Crystal & Space group & System & Method & Result \\
\hline
Ba$_2$Cu$_2$O$_5$ & Pna2$_1$ & (100) facet, terminated by O (out of BaO), with Cu, Ba (out of BaO) and O beneath & DFT (r2SCAN) & filled surface states above valence top 0.58 eV; tensile surface stress averaged over directions 0.9 N/m \\
SrPdTeO$_6$ & P312 & (11$\bar{2}$0) facet, terminated by 2 O, with O beneath & DFT (r2SCAN) & filled surface states above valence top 1.13 eV; empty surface states below conduction bottom 0.46 eV; tensile surface stress averaged over directions 0.5 N/m \\
GeAs$_2$O$_7$ & P$\bar{1}$ & (010) facet, terminated by a half-occupied layer of Ge, with O beneath & DFT (r2SCAN) & filled surface states above valence top 1.07 eV; tensile surface stress averaged over directions -1.1 N/m \\
scandium orthovanadate (ScVO$_4$) & Cmcm & (010) facet, terminated by a half-occupied layer of Sc, with 2 O beneath & DFT (r2SCAN) & filled surface states above valence top 0.32 eV; tensile surface stress averaged over directions -1.2 N/m \\